With HSE06, we obtain for antimony incorporated on the tin sublattice (SbSn) in wurtzstannite CZTS a transition level ε(+/0) measured from the VBM of 0.53 eV, a transition level ε(+/0) measured down from the CBM of 0.69 eV, a transition level ε(0/-) measured from the VBM of 0.61 eV and a transition level ε(0/-) measured down from the CBM of 0.61 eV.